Zn$_2$CdBeS$_4$ (space group I-42m); PET-OMat-S (machine-learned potential); energy of formation: -0.82 eV per atom